Li$_2$AlO(BO$_3$) (P2$_1$/c), CB electrons; HSE06 with spin–orbit coupling; Seebeck coefficient at 900 K (doping 1e+18 per cm³) -565 μV/K; Seebeck coefficient at 900 K (doping 1e+19 per cm³) -368 μV/K; Seebeck coefficient at 900 K (doping 1e+20 per cm³) -182 μV/K